Computed values

[derived from diffusion Monte Carlo on cohesion (with LDA's fixed nodes) and from the RPA on formation and cohesion (on r²SCAN's orbitals)] fluorite-type strontium chloride: RPA underbinding in the cohesive energy = 0.22 eV atom⁻¹